Calculated properties

tetragonal Zr2NbGa in P4/mmm, tetragonal by r2SCAN meta-GGA → cell volume (Z = 1) 77.72 Å³
tetragonal SnPbSe2 in P4/mmm, tetragonal by r2SCAN meta-GGA → unit cell volume (Z = 1) 113.7 Å³
triclinic C6H12AgN2O8 in P-1, triclinic by r2SCAN+D3(BJ) → cell volume (Z = 1) 262.5 Å³, volume per atom 9.050 Å³
orthorhombic Pb2Sn2Se3Te in Pmmm, orthorhombic by r2SCANh → unit cell volume 236.6 Å³, number of formula units Z 1
ZnNi(BO3)2 in R-3 by r2SCAN meta-GGA → cell volume (hexagonal axes, Z = 3) 255.3 Å³
perovskite cadmium hafnate by r2SCAN meta-GGA → unit cell volume 248.4 Å³, number of atoms in the cell 20
LaSbTe4 in P-6m2 by DFT-LDA → volume of the conventional unit cell 202.1 Å³, number of atoms in the cell 6
Fe3Co2Rh3 in R-3m by r2SCAN meta-GGA → cell volume V (hexagonal axes, 24 atoms) 308.4 Å³
InGa2Al2Sb5 in R3m by SevenNet-0 (machine-learned potential) → cell volume (hexagonal axes) 942.1 Å³, number of formula units Z 3
orthorhombic ZrPdGe in Pnma, orthorhombic by r2SCAN meta-GGA → unit cell volume (12 atoms) 205.6 Å³, volume per atom 17.13 Å³
orthorhombic Sr3Cu2O5 in Cmmm, orthorhombic by DFT (PBEsol) → cell volume V 271.2 Å³, number of atoms in the cell 20
LiAuCuAl in F-43m by DFT (PBEsol) → conventional cell volume 218.1 Å³, number of formula units Z 4, volume per atom 13.63 Å³
trigonal Al2YSc3O9 in P3m1, trigonal by MACE-MPA-0 (machine-learned potential) → volume of the unit cell (Z = 1) 164.4 Å³
orthorhombic WMo in Cmmm, orthorhombic by r2SCAN meta-GGA → unit-cell volume 63.38 Å³, number of formula units Z 2, volume per atom 15.84 Å³
Ti2VFe3 in P4/mmm by r2SCAN meta-GGA → unit cell volume (Z = 1) 79.68 Å³
tetragonal NaCaP in P4/nmm, tetragonal by DFT (PBE) → unit cell volume 171.7 Å³, number of atoms in the cell 6
HgGe2Bi2 in P21/m by r2SCAN+rVV10 → volume of the unit cell (80 atoms) 2299 Å³
scheelite-type LiBiF4 by PBE0 → unit cell volume 314.2 Å³, number of atoms in the cell 24, volume per atom 13.09 Å³
rhombohedral Zr2Cr3Ir in R-3m, rhombohedral by mBEEF → unit-cell volume (hexagonal axes) 268.6 Å³, number of formula units Z 3
monoclinic ReIrSi2 in P21, monoclinic by r2SCAN meta-GGA → cell volume V 109.5 Å³, number of formula units Z 2
cubic RaCo2F6 in Fm-3m, cubic by HSE06 hybrid DFT → cell volume V (Z = 4) 549.0 Å³, volume per atom 15.25 Å³
tetragonal Sr3Pd13Sb2 in P4/mmm, tetragonal by r2SCAN meta-GGA → cell volume V (18 atoms) 338.0 Å³
hexagonal ScNbAs2Cl2 in P-6m2, hexagonal by PBE+D3(BJ) → unit-cell volume 119.2 Å³, number of formula units Z 1, volume per atom 19.87 Å³
orthorhombic NbCoNi2Al2 in Amm2, orthorhombic by AM05 → cell volume (Z = 2) 150.6 Å³